Computed values

- CsAgO<sub>2</sub> in C2/c, #15: r2SCAN meta-GGA computed VBM–CBM gap 1.6 eV
- CrZn2Al in P4/mmm: r2SCAN meta-GGA computed VBM–CBM gap 0.0 eV
- Rb2NaUCl6 in P21/c: HSE06 hybrid DFT computed VBM–CBM gap 3.2 eV
- NbRhPdCu in I-4m2: r2SCAN meta-GGA computed VBM–CBM gap 0.0 eV
- LiLa(CO3)2 in C2/c: HSE06 hybrid DFT computed VBM–CBM gap 6.9 eV
- KGdBeF6 in P21/m: r2SCAN meta-GGA computed VBM–CBM gap 6.5 eV
- CuPdO<sub>2</sub> in Pmna, #53: r2SCAN+U computed VBM–CBM gap 1.3 eV
- Cs2SrMnCl6 in Fm-3m: HSE06 hybrid DFT computed VBM–CBM gap 5.8 eV
- CoNi3 in P-6m2, +1.5% biaxial strain in the (0001) plane, other dimensions held: DFT-LDA computed VBM–CBM gap 0.0 eV
- CaPtGa2Sn in Fmm2: MS2 computed VBM–CBM gap 0.0 eV
- NiTeSe<sub>2</sub> in R-3m, #166: HSE06 hybrid DFT computed VBM–CBM gap 0.0 eV
- Cs<sub>2</sub>Cu(SeO<sub>4</sub>)<sub>2</sub> in P-1, #2: HSE06 hybrid DFT computed VBM–CBM gap 4.2 eV
- C<sub>8</sub>H<sub>16</sub>N<sub>2</sub>O<sub>2</sub> in P2<sub>1</sub>/c, #14: HSE06 hybrid DFT computed VBM–CBM gap 5.5 eV
- Nb<sub>4</sub>P<sub>2</sub>S<sub>21</sub> in C2, #5: HSE06 hybrid DFT computed VBM–CBM gap 2.2 eV
- RbNaZn2P2 in P-3m1: evGW0@PBEsol computed VBM–CBM gap 1.6 eV
- AtCl<sub>3</sub> in Cmc2<sub>1</sub>, #36: HSE06 hybrid DFT computed VBM–CBM gap 2.3 eV
- Au<sub>7</sub>Zn<sub>5</sub> in C2/m, #12: r2SCAN meta-GGA computed VBM–CBM gap 0.0 eV
- Sr<sub>3</sub>Co<sub>2</sub>O<sub>4</sub>Cl<sub>2</sub> in I4/mmm, #139: DFT (PBEsol) computed VBM–CBM gap 0.0 eV
- NaNCO in R3m, #160: HSE06 hybrid DFT computed VBM–CBM gap 5.9 eV
- Cs3Li2UBr9 in P-3m1: HSE06 hybrid DFT computed VBM–CBM gap 2.9 eV
- CrP<sub>4</sub>O<sub>12</sub> in C2/c, #15: HSE06 hybrid DFT computed VBM–CBM gap 0.7 eV
- Y<sub>6</sub>Se<sub>2</sub>S<sub>3</sub> in R-3m, #166: HSE06 hybrid DFT computed VBM–CBM gap 0.0 eV
- MgCd4SeTe4 in R3m: r2SCAN meta-GGA computed VBM–CBM gap 1.0 eV
- MgNb<sub>2</sub>S<sub>4</sub> in Pnnm, #58, (001) slab, 5.0 Å film: r2SCAN+rVV10 (remark: doubtful: the gap is so narrow that the bands may be crossed or inverted) computed VBM–CBM gap 0.0 eV